DFT results

[revPBE+D3] LuCoC2 in Amm2: net moment = 0.00 μB per atom
[r2SCAN+SOC] 3R-CaGe2 in R-3m (remark: The undoped crystal's own electrons and holes change the coefficient by 10 μV/K or more up to 10²⁰ per cm³ at 300 K, up to 10²⁰ at 600 K and up to 10²⁰ at 900 K, and the second set's often at heavier doping and lower temperature too. Those values, of which some even have their sign reversed, hang on the overlap, and on giving electrons and holes the same relaxation time. r2SCAN can close a real gap): undoped Seebeck coefficient (300 K) = -25 μV/K, undoped Seebeck coefficient (600 K) = -41 μV/K, undoped Seebeck coefficient (900 K) = -51 μV/K
[DFT-HSE06] PbSn2S2Se (001) surface in Cmc2_1, 8.8 Å thick film: computed smallest direct gap = 1.409 eV
[r2SCAN+SOC] SiSe2 in P2_1/c, holes: Seebeck coefficient at 600 K (doping 1e+18 per cm³) = 774 μV/K, Seebeck coefficient at 600 K (doping 1e+19 per cm³) = 575 μV/K, Seebeck coefficient at 600 K (doping 1e+20 per cm³) = 377 μV/K, Seebeck coefficient at 600 K (doping 1e+21 per cm³) = 179 μV/K
[DFT-r2SCAN] CsPaV2O8 in P-3m1: mean Bader basin volume (Cs) = 37.3 Å³, mean Bader basin volume (Pa) = 16.0 Å³, mean Bader basin volume (V) = 7.9 Å³, mean Bader basin volume (O) = 19.1 Å³
[DFT-PBEsol] ZrNbC2 in P-3m1: logarithmic mean energy of the phonons that couple = 28.6 meV, London penetration depth without defects = 62 nm, coherence length without defects = 94 nm, spread of the superconducting gap over the Fermi surface = 75 %, product of λ and the phonons' mean square energy = 1037 meV²
[DFT-r2SCAN] Ca2PdZn2 in C2/c: volume = 22.0 Å³ per atom
[DFT-HSE06] Sn2O(CO3) in P2_12_12_1, Sn 3d5/2: binding energy from the valence band top = 482.41 eV